Calculated properties

formula; symmetry; system; method; result
SiC(100) [F4̄3m]/cubic BaSe(100) stack; -; -; r2SCAN+rVV10 with HSE06 band edges; "valence band discontinuity ΔEv (positive if higher in SiC) 1.01 eV; conduction band discontinuity ΔEc (positive if higher in SiC) 0.568 eV"
rhombohedral RbTlB₂Br₈; R3̄, no. 148; -; r2SCAN+rVV10; "zz component of the B electric-field-gradient tensor in its principal axis system -0.20 ×10²¹ V/m²; (Vxx − Vyy)/Vzz at the B site 0.00; magnitude of the B quadrupole coupling constant 0.198 MHz; maximum boron nuclear quadrupole resonance (NQR) frequency 0.099 MHz"
trigonal MoSiO₂; P3m1, no. 156; at 4 GPa; rev-vdW-DF2; atomic volume 11.2 A^3/atom
rhombohedral manganese iron tantalum oxide Mn₂FeTaO₆; R3, no. 146; -; Meep, on r2SCAN+U with the gap of HSE06; "WGP ER (λ = 365 nm) 3.7 dB; transmittance of the wire-grid polariser at a wavelength of 365 nm 85 %"